First-principles data

Task: estimate the PET-OMAD-S (machine-learned potential) result for C1 Ge1 Pb1 (I-4m2, tetragonal).
Answer: volume of the conventional unit cell (Z = 4) 234.3 Å³

Q: What does BEEF-vdW give for Ba2 Ga4 Se3 Te5 (Pm, monoclinic)?
A: The volume of the conventional unit cell is 488.9 Å³ and the number of formula units Z is 1.

Task: estimate the PBEsol result for SnCd3Se4 (I4/mmm).
Answer: volume of the conventional unit cell 372.2 Å³, number of atoms in the cell 16 and volume per atom 23.26 Å³

Q: What does r2SCAN give for zirconium tin oxide (ZrSnO$_{4}$) (P2/c, monoclinic)?
A: The volume of the conventional unit cell is 146.8 Å³, the number of atoms in the cell is 12 and the volume per atom is 12.23 Å³.

Q: What does r2SCAN give for Ge1 P2 Sr1 (I-42d, tetragonal)?
A: The volume of the conventional unit cell is 388.8 Å³ and the number of formula units Z is 4.

Q: What does r2SCAN give for magnesium iridium boride (MgIr$_{3}$B$_{4}$) (P6$_{3}$/m, hexagonal)?
A: The volume of the conventional unit cell is 169.1 Å³ and the number of formula units Z is 2.

Task: estimate the SevenNet-l3i5 (machine-learned potential) result for Mg1 N1 O1 Sc1 (P4/mmm, tetragonal).
Answer: volume of the conventional unit cell (4 atoms) 42.99 Å³

Q: What does r2SCAN give for intermetallic AgCu$_{4}$NiSn$_{2}$ (Pm, monoclinic)?
A: The volume of the conventional unit cell is 116.9 Å³, the number of atoms in the cell is 8 and the volume per atom is 14.62 Å³.

Q: What does HSE06 give for Ba3 O1 S4 Si1 (R3m, rhombohedral)?
A: The volume of the conventional unit cell (hexagonal axes) is 757.2 Å³, the number of atoms in the cell is 27 and the volume per atom is 28.05 Å³.

Q: What does r2SCAN give for strontium rhodium germanide (SrRhGe$_{3}$) (I4mm, tetragonal)?
A: The volume of the conventional unit cell (Z = 2) is 201.1 Å³ and the volume per atom is 20.11 Å³.

Task: estimate the BEEF-vdW result for intermetallic WMoRuNi (P-1, triclinic).
Answer: volume of the conventional unit cell (4 atoms) 56.73 Å³

Task: estimate the r2SCAN result for titanium tin nitride (Ti$_{6}$Sn$_{2}$N) (I4/mmm, tetragonal).
Answer: volume of the conventional unit cell (Z = 2) 288.2 Å³

Task: estimate the r2SCAN result for erbium hydroxide (Er(OH)$_{3}$) (P6$_{3}$/m, hexagonal).
Answer: volume of the conventional unit cell (14 atoms) 116.3 Å³

Task: estimate the r2SCAN result for bismuth indium selenide (BiInSe$_{3}$) (Pnma, orthorhombic).
Answer: volume of the conventional unit cell (20 atoms) 565.9 Å³ and volume per atom 28.30 Å³

Task: estimate the r2SCAN+rVV10 result for C$_{18}$H$_{13}$N$_{3}$ (P-1, triclinic).
Answer: volume of the conventional unit cell (Z = 2) 646.7 Å³ and volume per atom 9.510 Å³

Task: estimate the r2SCAN+rVV10 result for Cd2 Hg1 S1 Te2 (Cmc2$_{1}$, orthorhombic).
Answer: volume of the conventional unit cell 749.5 Å³, number of atoms in the cell 24 and volume per atom 31.23 Å³